Compound, Symmetry, Theory, Width of hyperbolic range [eV], Mean interband ε2 from 800 to 2500 nm
LaPd4CuIn2, R-3m, DFT (r2SCAN), 0.00, 42
AlCu2Zr2, "Cmmm, orthorhombic", DFT (r2SCAN), 0.00, 41
ordered Ba0.5Sr0.5PdTl2, "Amm2, orthorhombic", DFT (r2SCAN), 0.00, 34
Hf4RuRh3, P4/mmm, DFT (r2SCAN), 0.00, 20
Zn7Au2Ag2, "Imm2, orthorhombic", DFT (r2SCAN), 0.00, 39
Cu15ZnAl4, P4/mmm, DFT (r2SCAN), 0.00, 9.9
ZnRh5Ca2As2, "P4/mbm, tetragonal", DFT (r2SCAN), 0.00, 36
GaCaSr, "Pnma, orthorhombic", DFT (r2SCAN), 0.00, 30